Computed values

- β-strontium cyanamide: DFT-r2SCAN total magnetic moment per formula unit 0.00 μB
- Pb3O2 (space group R-3m): r2SCAN+rVV10 net moment 0.00 μB/formula unit
- LiLaV2O6 (space group Cmmm): DFT-r2SCAN magnetic moment per formula unit 0.00 μB
- A15 trichromium silicide: r2SCAN0 (remark: in its own antiferromagnetic order) magnetic moment 0.00 μB/formula unit
- Ga2VI8 (space group C2/m): r2SCAN+U+rVV10 magnetic moment 0.00 μB per formula unit
- BaCoF6 (space group R-3m): r2SCAN+U total spin moment 0.00 μB per formula unit
- EuOs4Si4 (space group I4/mmm): DFT-r2SCAN magnetic moment per formula unit 6.11 μB
- Hf2Bi2N (space group R-3m): vdW-DF-cx net moment per formula unit 0.00 μB